DFT results

Compound  Space group  Case  Method  Remark  Electronic heat capacity coefficient γ [mJ/(mol K²)]
L12 Pd3Ti  Pm-3m  +1.2% (111) biaxial strain  PBEsol+DMFT  -  4.108
SnRh  P213  -  PBEsol+DMFT  -  1.378
Nb2ZrCN2  Imm2  -  PBEsol+DMFT  -  4.836
AlRhIrCd  F-43m  -  PBEsol+DMFT  -  3.032
Cr2NbC2N  Amm2  -  PBEsol+DMFT  -  4.794
Au2Ti  I4/mmm  -2.4% (100) biaxial strain  PBEsol+DMFT  -  8.646
Ti2HfSi2  P4/mbm  -  PBEsol+DMFT  -  10.125
IrRuYSi2  I-4m2  -  PBEsol+DMFT  -  3.810
Pd3Te2  R32  (0001) surface, 7.9 Å film  PBEsol+DMFT  -  10.680
ScRuNiZn  Pmmm  -  PBEsol+DMFT  -  5.024
LaYCo  Immm  -  PBEsol+DMFT  -  7.716
Co5NiIn6  Cmmm  -  PBEsol+DMFT  -  62.53
MoPt2-type Pt2V  -  -1.5% (010) biaxial strain  PBEsol+DMFT  -  5.670
Al2RhZr  Cmcm  -  PBEsol+DMFT  -  6.176
TiZr2HfN4  Pmmm  -  PBEsol+DMFT  -  7.352
InFeY  C2/m  under 4 GPa  PBEsol+DMFT  -  14.550
(1 0 0) CuNiLaSi2 surface  P4/nmm  4.1 Å slab  PBEsol+DMFT  -  5.585
AuPdAgIn  Pmmm  -  PBEsol+DMFT  -  3.336
MoMg3N3  Cmcm  -  PBEsol+DMFT  -  2.716
Ga2InRuMg2  C2/m  -  PBEsol+DMFT  -  5.796
Mo3Se2S2  C2/m  -  PBEsol+DMFT  -  18.445
NbSi3C4  P3m1  -  PBEsol+DMFT  -  6.600
Ti2MgO4  Fd-3m  under uniaxial strain of -1.2% in the [111] direction  PBEsol+DMFT  -  23.170
MoFe2Al  Fm-3m  -  PBEsol+DMFT  not the ground state  21.084